Simulation summary

According to PET-OMAD-S (machine-learned potential), CaCl2 in Fm-3m has an aggregate compressional wave velocity VP of 4.950 km s⁻¹, a transverse wave speed cT in a polycrystalline solid of 2.408 km s⁻¹ and a θD from elastic constants of 278.4 K.